* Mn2AlC [P63/mmc], j: 0.88, double counting: fixed, bands: r2scan, kelvin: 600: r2SCAN+DMFT at 600 K with J = 0.88 eV and a fixed double counting magnetic-ion contribution to the states at the poorer edge of the DMFT gap (0 if there is no gap or a wide band sets it) 0.00 %
* MnGaGe [P4/nmm], double counting: fixed, bands: r2scan, kelvin: 300: r2SCAN+DMFT at 300 K with a fixed double counting magnetic-ion contribution to the states at the poorer edge of the DMFT gap (0 if there is no gap or a wide band sets it) 0.00 %
* MnFe2 [Fd-3m], double counting: fixed, bands: r2scan, kelvin: 600: r2SCAN+DMFT at 600 K with a fixed double counting magnetic-ion contribution to the states at the poorer edge of the DMFT gap (0 if there is no gap or a wide band sets it) 0.00 %, average long-lived magnetic moment of the Mn atoms from DMFT 3.52 μB
* LaTiN2 [P4/nmm], double counting: following, bands: r2scan, kelvin: 600: r2SCAN+DMFT at 600 K magnetic-ion contribution to the states at the poorer edge of the DMFT gap (0 if there is no gap or a wide band sets it) 0.00 %
* Sc3TiPd4Sb4 [P-43m], double counting: fixed, bands: pbesol, kelvin: 600: PBEsol+DMFT at 600 K with a fixed double counting magnetic-ion contribution to the states at the poorer edge of the DMFT gap (0 if there is no gap or a wide band sets it) 0.00 %
* 1T-VS2 [P-3m1]: PBEsol+DMFT at 600 K with a fixed double counting magnetic-ion contribution to the states at the poorer edge of the DMFT gap (0 if there is no gap or a wide band sets it) 0.00 %
* Ni2Pd3 [C2/c]: PBEsol+DMFT at 600 K with a fixed double counting magnetic-ion contribution to the states at the poorer edge of the DMFT gap (0 if there is no gap or a wide band sets it) 0.00 %
* CaPdSn [Pnma]: r2SCAN+DMFT at 600 K with a fixed double counting magnetic-ion contribution to the states at the poorer edge of the DMFT gap (0 if there is no gap or a wide band sets it) 0.00 %